[r2SCAN+rVV10] LiYSe2 (space group R3m): ρ = 4.32 g/cm³, formation energy ΔE_cp relative to the most competing phases = 29 meV atom⁻¹, cohesive energy (E_coh) = 4.78 eV/atom
[r²SCAN] UTc2Si (space group Fm-3m): ρ = 11.81 g/cm³, cohesive energy (E_coh) = 5.91 eV/atom, density of states at the Fermi energy = 0.804 per eV per atom
[r²SCAN] FeCoNi2Be6 (space group P4/mmm): ρ = 5.50 g/cm³, cohesive energy (E_coh) = 4.41 eV/atom, density of states at the Fermi energy = 0.321 per eV per atom
[r2SCAN+D4] P2H4Cl2 (space group C2/m): ρ = 1.76 g/cm³, formation energy ΔE_cp relative to the most competing phases = 56 meV atom⁻¹
[r²SCAN] CaLu3Pd4 (space group Im-3m): ρ = 10.20 g/cm³, formation energy ΔE_cp relative to the most competing phases = 30 meV atom⁻¹, cohesive energy (E_coh) = 4.80 eV/atom, density of states at the Fermi energy = 0.49 per eV per atom
[r²SCAN] NaLaTiReO6 (space group P2_1): ρ = 6.85 g/cm³, formation energy ΔE_cp relative to the most competing phases = 39 meV atom⁻¹, cohesive energy (E_coh) = 6.20 eV/atom
[r²SCAN] Ca3SnH2 (space group Cmcm): ρ = 3.04 g/cm³, formation energy ΔE_cp relative to the most competing phases = -30 meV atom⁻¹, cohesive energy (E_coh) = 3.11 eV/atom
[r2SCAN+rVV10] Cr2Se2IBr (space group Pmmm): ρ = 5.27 g/cm³, cohesive energy (E_coh) = 3.46 eV/atom
[vdW-DF-cx] AlOCl (space group Pmmn): ρ = 2.86 g/cm³, formation energy ΔE_cp relative to the most competing phases = 6 meV atom⁻¹; vs measured: density = 2.6 g/cm³ (powder, X-ray density, X-ray diffraction)
[r²SCAN] YZrPS2 (space group Fddd): ρ = 3.72 g/cm³, cohesive energy (E_coh) = 5.62 eV/atom
[r2SCAN+U] LiWO3 (space group Cc): ρ = 7.68 g/cm³, formation energy ΔE_cp relative to the most competing phases = 38 meV atom⁻¹, density of states at the Fermi energy = 0.05 per eV per atom
[r2SCAN+D4] Hf3ZrCl4 (space group Pm): ρ = 7.15 g/cm³, formation energy ΔE_cp relative to the most competing phases = 0 meV atom⁻¹, density of states at the Fermi energy = 0.17 per eV per atom
[r²SCAN] CaPb3Cl4F4 (space group P4mm): ρ = 6.20 g/cm³, formation energy ΔE_cp relative to the most competing phases = 30 meV atom⁻¹, cohesive energy (E_coh) = 4.00 eV/atom
[r²SCAN] SrFe2OSe2 (space group Pmmn): ρ = 5.03 g/cm³, formation energy ΔE_cp relative to the most competing phases = 32 meV atom⁻¹, cohesive energy (E_coh) = 4.55 eV/atom
[r²SCAN] ThOF2 (space group P2_1/m): ρ = 7.54 g/cm³, cohesive energy (E_coh) = 6.93 eV/atom; vs measured: ThOF2 (phase not stated): density = 9.1 g/cm³
[r2SCAN+U] VO2 (space group Imma): ρ = 4.17 g/cm³, formation energy ΔE_cp relative to the most competing phases = 23 meV atom⁻¹, density of states at the Fermi energy = 0.04 per eV per atom; vs measured: VO2 (monoclinic, P21/c): density = 4.65 g/cm³ (X-ray density)